Compound & Functional & Remark & Result \\
\hline
Nb₃Ba/a-ZrO₂ & r²SCAN & a learned potential made the glass; this method failed a lab check: effective work function on HfO₂ & effective work function 3.56 eV \\
Au₃Ba/a-HfO₂ & r²SCAN & a learned potential made the glass; this method failed a lab check: effective work function on HfO₂ & effective work function 3.52 eV \\
crystalline W3Mo on amorphous HfO2 with 2 O/nm² between them & r²SCAN & a learned potential made the glass; this method failed its lab check & effective work function 3.973 eV \\
NbZr/a-HfSiO₄ & r²SCAN & a learned potential made the glass; this method failed a lab check: effective work function on HfO₂ & effective work function 3.92 eV \\
crystalline MoNi/a-HfO₂, with 7 interfacial O atoms per nm² & r²SCAN & a learned potential made the glass; this method failed its lab check & effective work function 5.050 eV \\
Mo₃Cr/a-HfO₂ & r²SCAN & a learned potential made the glass; this method failed a lab check: effective work function on HfO₂ & effective work function 3.97 eV \\
crystalline Zr3VN4 on amorphous ZrO2 & r²SCAN & a learned potential made the glass; this method failed its lab check & effective work function 3.549 eV \\
ZrSi3 on amorphous Al2O3 & r²SCAN & a learned potential made the glass; this method failed a lab check: effective work function on HfO₂ & effective work function 4.021 eV \\
CoZn on amorphous HfO2 & r²SCAN & a learned potential made the glass; this method failed a lab check: effective work function on HfO₂ & effective work function 3.82 eV \\
Sr/a-HfSiO₄ & r²SCAN & a learned potential made the glass; this method failed a lab check: effective work function on HfO₂ & effective work function 3.630 eV \\
Ru3Pd on amorphous ZrO2 & r²SCAN & a learned potential made the glass; this method failed a lab check: effective work function on HfO₂ & effective work function 4.535 eV \\
Cd₃Zr/a-SiO₂ & r²SCAN & a learned potential made the glass & effective work function 3.614 eV; work function of the parted electrode 3.760 eV; unrelaxed work of separation 0.283 J/m² \\
largely disordered MoTl/a-HfSiO₄, with 2 interfacial O atoms per nm² & r²SCAN & a learned potential made the glass; this method failed its lab check & effective work function 4.556 eV \\
crystalline Mo3NbN4 on amorphous HfO2 & r²SCAN & a learned potential made the glass; this method failed its lab check & effective work function 4.050 eV \\
NiPt/a-HfO₂ & r²SCAN & a learned potential made the glass; this method failed a lab check: effective work function on HfO₂ & effective work function 4.82 eV \\
CoPt/a-ZrO₂ & r²SCAN & a learned potential made the glass; this method failed a lab check: effective work function on HfO₂ & effective work function 4.807 eV \\
Re₃Nb/a-HfSiO₄ & r²SCAN & a learned potential made the glass; this method failed a lab check: effective work function on HfO₂ & effective work function 3.987 eV \\
crystalline Mo₃ZrC₄/a-Al₂O₃, with 2 interfacial O atoms per nm² & r²SCAN & a learned potential made the glass; this method failed its lab check & effective work function 4.267 eV \\
crystalline Ti/a-HfO₂, with 2 interfacial O atoms per nm² & r²SCAN & a learned potential made the glass; this method failed its lab check & effective work function 3.589 eV \\
Zr₃Ca/a-HfO₂ & r²SCAN & a learned potential made the glass; this method failed a lab check: effective work function on HfO₂ & effective work function 3.280 eV \\
V/a-HfO₂ & r²SCAN & a learned potential made the glass; this method failed a lab check: effective work function on HfO₂ & effective work function 3.751 eV \\
IrNi on amorphous Al2O3 & r²SCAN & a learned potential made the glass; this method failed a lab check: effective work function on HfO₂ & effective work function 4.56 eV \\
crystalline Ir3Cu on amorphous HfO2 & r²SCAN & a learned potential made the glass; this method failed its lab check & effective work function 4.887 eV \\
crystalline MoYC₂/a-ZrO₂ & r²SCAN & a learned potential made the glass; this method failed its lab check & effective work function 3.668 eV \\